{"formula": "L12 Pt3In", "sg": "Pm-3m", "xc": "r2SCAN+rVV10", "cell volume (4 atoms) [Å³]": 64.37}
{"formula": "low cristobalite (SiO2)", "xc": "PBEsol", "unit cell volume [Å³]": 179.3, "number of formula units Z": 4}
{"formula": "Ba10InAl10Bi", "sg": "Pmm2", "xc": "SevenNet-l3i5 (machine-learned potential)", "cell volume [Å³]": 727.9, "number of atoms in the cell": 22}
{"formula": "BaYCu2O5", "sg": "P4/mmm", "xc": "r2SCAN", "volume of the conventional unit cell [Å³]": 111.1, "number of formula units Z": 1}
{"formula": "Cs2AlTe3O12", "sg": "R-3m", "xc": "r2SCAN", "unit cell volume (hexagonal axes, 54 atoms) [Å³]": 769.5}
{"formula": "InGa4N4Sb", "sg": "Imm2", "xc": "PBEsol", "cell volume V [Å³]": 291.7, "number of atoms in the cell": 20, "volume per atom [Å³]": 14.58}
{"formula": "CaCoTeO5", "sg": "C2/c", "xc": "r2SCAN", "conventional cell volume [Å³]": 415.4, "number of atoms in the cell": 32}
{"formula": "PdPt7Ge2", "sg": "Cm", "xc": "SevenNet-0 (machine-learned potential)", "volume of the unit cell (Z = 2) [Å³]": 331.7, "volume per atom [Å³]": 16.58}
{"formula": "Sr3CdV12O32", "sg": "C2/m", "xc": "r2SCAN+U", "unit cell volume (Z = 2) [Å³]": 1323}
{"formula": "RbPu2Br6", "sg": "P-31m", "xc": "r2SCAN+rVV10", "volume of the unit cell (9 atoms) [Å³]": 352.9, "volume per atom [Å³]": 39.21}
{"formula": "B1 HoAs", "xc": "SevenNet-l3i5 (machine-learned potential)", "remark": "not the ground state", "volume of the unit cell [Å³]": 195.2, "number of formula units Z": 4}
{"formula": "3R-CaGe2", "sg": "R-3m", "xc": "LAK", "unit cell volume (hexagonal axes) [Å³]": 222.9, "number of atoms in the cell": 9}
{"formula": "C9H12O8Zn", "sg": "P-1", "xc": "r2SCAN+rVV10", "conventional cell volume (60 atoms) [Å³]": 543.0}
{"formula": "Zr2N2ClBr", "sg": "Pmm2", "xc": "PBE+D3(BJ)", "unit-cell volume (6 atoms) [Å³]": 122.9}
{"formula": "Pb3SnSe3Te", "sg": "P4mm", "xc": "PBEsol", "cell volume V [Å³]": 233.4, "number of atoms in the cell": 8}
{"formula": "VCr2Mn3", "sg": "P4/mmm", "xc": "r2SCAN", "remark": "doubtful: the cells may be in different spin or electronic states, so their differences needn't come from the stated change", "cell volume (6 atoms) [Å³]": 66.75}
{"formula": "Pd5AgS", "sg": "P4/mmm", "xc": "HISS", "volume of the unit cell [Å³]": 107.7, "number of atoms in the cell": 7}
{"formula": "thortveitite-type Cr2P2O7", "xc": "r2SCAN", "remark": "not the ground state", "unit-cell volume (22 atoms) [Å³]": 258.3, "volume per atom [Å³]": 11.74}
{"formula": "Y2LuMn3O9", "sg": "P63cm", "xc": "PBE+U", "conventional cell volume [Å³]": 378.0, "number of atoms in the cell": 30, "volume per atom [Å³]": 12.60}
{"formula": "HfSi2CGe2", "sg": "Cm", "xc": "r2SCAN", "conventional cell volume (12 atoms) [Å³]": 213.6}
{"formula": "LiBe2AlS4", "sg": "Pmn2_1", "xc": "r2SCAN", "volume of the unit cell (Z = 2) [Å³]": 269.6, "volume per atom [Å³]": 16.85}
{"formula": "MnGeF6", "sg": "P-1", "xc": "HSE06", "volume of the conventional unit cell (Z = 1) [Å³]": 111.0, "volume per atom [Å³]": 13.88}
{"formula": "ZrSiTe", "sg": "P4/nmm", "xc": "r2SCAN", "unit cell volume (Z = 2) [Å³]": 139.7}
{"formula": "HgSnSTe", "sg": "Amm2", "xc": "rev-vdW-DF2", "cell volume V [Å³]": 212.5, "number of formula units Z": 2}